Calculations on Cu$_2$NiBa [R3m] with DFT (r2SCAN) yield a bulk modulus of 64 GPa.
With r2SCAN+rVV10, we obtain for Ti$_{18}$CsB$_{18}$O$_6$N$_6$ [P$\bar{6}$2m] a bulk modulus of 146 GPa.
Calculations on Cu$_5$Ge$_2$S$_7$ [C2] with DFT (r2SCAN) yield a bulk modulus of 85 GPa.
With DFT (r2SCAN), we obtain for Ta5VSi2 [P-4m2] a bulk modulus of 205 GPa.
With DFT (r2SCAN), we obtain for BiSn$_3$Rh$_4$La$_2$ [P$\bar{4}$m2] a bulk modulus of 115 GPa.
Calculations on PtTe5 [P-3m1] with r2SCAN+D4 yield a bulk modulus of 33 GPa.
With r2SCAN+U, we obtain for VAlO$_3$ [R$\bar{3}$] a bulk modulus of 240 GPa.
With DFT (r2SCAN), we obtain for Pd$_6$Sr$_2$As [C2/m] a bulk modulus of 101 GPa.